Calculated properties

- Li2LaCeSe4 (P2/m): r²SCAN+rVV10 shifted to the HSE06 gap refractive index at 589 nm (perpendicular to the bc plane) 2.34, refractive index at 589 nm (along b) 2.44, refractive index at 589 nm (along c) 2.44
- RbZnCl3 (Cmc21): r²SCAN+rVV10 shifted to the HSE06 gap refractive index at 589 nm (along a) 1.72, refractive index at 589 nm (along b) 1.68, refractive index at 589 nm (along c) 1.69
- BaYAgSe3 (P21/m): r²SCAN+rVV10 shifted to the HSE06 gap refractive index at 589 nm (at 37° from a) 2.69, refractive index at 589 nm (at 53° from c) 2.75, refractive index at 589 nm (along b) 2.79
- Cs2VBr4F2 (C2/m): r²SCAN+U+rVV10 shifted to the HSE06 gap refractive index at 589 nm (at 50° from a) 1.82, refractive index at 589 nm (along b) 2.05, refractive index at 589 nm (at 37° from c) 2.07
- ordered FrGaSe0.5S1.5 (P1): r²SCAN+rVV10 shifted to the HSE06 gap refractive index at 589 nm (nearly perpendicular to the ab plane) 2.06, refractive index at 589 nm (at 10° from b) 2.09, refractive index at 589 nm (along a) 2.19
- BaSc2F8 (C2/m): r²SCAN shifted to the HSE06 gap refractive index at 589 nm (at 34° from c) 1.59, refractive index at 589 nm (at 26° from a) 1.60, refractive index at 589 nm (along b) 1.61
- Rb2BaU2S7 (I4/mmm): r²SCAN+rVV10 shifted to the HSE06 gap refractive index at 589 nm (across c) 2.87, refractive index at 589 nm (along c) 2.83
- NiSeO2 (P1): r²SCAN+U shifted to the HSE06 gap refractive index at 589 nm (at 28° from c) 2.22, refractive index at 589 nm (at 40° from a) 2.28, refractive index at 589 nm (at 49° from b) 2.57
- BaLa2Te4 (Pnma): r²SCAN+rVV10 shifted to the HSE06 gap refractive index at 589 nm (along a) 3.40, refractive index at 589 nm (along b) 3.25, refractive index at 589 nm (along c) 3.29
- C24H26N4O14Zn (P-1): r²SCAN+rVV10 shifted to the HSE06 gap refractive index at 589 nm (at 15° from b) 1.53, refractive index at 589 nm (at 25° from a) 1.91, refractive index at 589 nm (at 21° from c) 2.07
- FeBPO4(OH)2 (P3221): r²SCAN+U shifted to the HSE06 gap refractive index at 589 nm (across c) 1.65, refractive index at 589 nm (along c) 1.67
- K2Ho2PaS6 (C2/m): r²SCAN+rVV10 shifted to the HSE06 gap refractive index at 589 nm (perpendicular to the ab plane) 2.08, refractive index at 589 nm (along a) 2.58, refractive index at 589 nm (along b) 2.57